DFT results

Mn2Te2Se (P63/mmc) was studied in r²SCAN+rVV10, where its magnetic moment per atom equals 1.6 Bohr magnetons per atom.
the tantalum iridium silicide Ta2Ir5Si (Pbam, No. 55) was studied in r2SCAN, where its magnetic moment per atom equals 0.0 Bohr magnetons per atom.